Simulation summary

tantalum dioxyfluoride (space group P4/mmm, #123)
functional: DFT-r2SCAN
unit cell volume (Z = 1): 60.40 Å³

ZrAlC₂ (space group P4/mmm, #123)
functional: PET-OMAD-S (machine-learned potential)
unit cell volume (4 atoms): 46.01 Å³
volume per atom: 11.50 Å³

TlHBr₂ (space group I4/mcm, #140)
functional: DFT-r2SCAN
unit cell volume (Z = 4): 448.3 Å³

Zr₂Fe₃Al (space group P6₃/mmc, #194)
functional: DFT-r2SCAN
unit cell volume: 183.4 Å³
number of formula units Z: 2